DFT results

[hybrid DFT (HSE06)] trigonal CsKPF6 (#156): unit-cell volume = 175.3 Å³, number of formula units Z = 1, volume per atom = 19.48 Å³
[DFT (LDA)] Y2O3 (R-3c): volume of the unit cell (hexagonal axes) = 414.7 Å³, number of atoms in the cell = 30, volume per atom = 13.82 Å³
[r²SCAN+rVV10] Cd2STe (Pmn21): unit-cell volume = 235.1 Å³, number of atoms in the cell = 8
[r²SCAN+rVV10] orthorhombic MgCd2Se3 (#44): cell volume = 330.7 Å³, number of formula units Z = 2, volume per atom = 27.56 Å³
[DFT (PBEsol)] rocksalt CsBr: volume of the conventional unit cell = 373.5 Å³, number of atoms in the cell = 8, volume per atom = 46.69 Å³
[PET-OMat-S (machine-learned potential)] monoclinic ordered PdIrGe0.5Si1.5 (#6): cell volume V (8 atoms) = 122.2 Å³
[hybrid DFT (HSE06)] triclinic In2GeS5 (#1): cell volume = 231.0 Å³, number of formula units Z = 1
[DFT (r2SCAN)] tetragonal Ba2Y2Sc6In4O3 (#139): cell volume = 776.2 Å³, number of formula units Z = 2
[DFT (r2SCAN)] monoclinic Fe2PtCu8 (#12): cell volume (Z = 2) = 265.1 Å³, volume per atom = 12.05 Å³
[DFT (PBEsol)] triclinic SrAg2SiTe3Se (#1): cell volume V = 222.7 Å³, number of atoms in the cell = 8
[DFT (r2SCAN)] orthorhombic MnB4 (#71): volume of the unit cell = 72.78 Å³, number of formula units Z = 2
[TPSS] tetragonal Ir (#139): unit cell volume = 29.52 Å³, number of atoms in the cell = 2
[DFT (r2SCAN)] tetragonal CdCu (#123): cell volume (Z = 1) = 31.34 Å³
[DFT (r2SCAN)] tetragonal SrRhNiGa2 (#119): volume of the conventional unit cell (Z = 2) = 186.5 Å³
[hybrid DFT (HSE06)] cubic Na4Ta3NbO12 (#229): unit-cell volume = 488.7 Å³, number of formula units Z = 2
[DFT (r2SCAN)] monoclinic GaAlO3 (C2/m): cell volume V = 196.8 Å³, number of atoms in the cell = 20
[PET-MAD-S 1.6 (machine-learned potential)] rhombohedral ordered In0.25Ga0.75As0.5Sb0.5 (#160): unit cell volume (hexagonal axes) = 654.1 Å³, number of atoms in the cell = 24
[r²SCANh] tetragonal ordered Al2Ge0.125Si0.875Se (#82): unit cell volume = 1495 Å³, number of atoms in the cell = 64
[DFT (r2SCAN)] Co3Au3Ag2 (Pm): unit cell volume = 124.6 Å³, number of formula units Z = 1, volume per atom = 15.57 Å³
[DFT (PBEsol)] BaZnBiBr (R-3m): unit cell volume (hexagonal axes, Z = 6) = 796.1 Å³
[optPBE-vdW] tetragonal GdPd2Si2 (#139): unit cell volume (10 atoms) = 176.3 Å³
[DFT (r2SCAN)] monoclinic Na3Al3(PO4)4 (#15): cell volume V = 1231 Å³, number of formula units Z = 4
[r²SCAN+rVV10] triclinic Hg8Zn3NiSe12 (#1): volume of the conventional unit cell (Z = 1) = 631.4 Å³, volume per atom = 26.31 Å³
[DFT (r2SCAN)] tetragonal UCdPN (#129): volume of the unit cell (Z = 2) = 145.8 Å³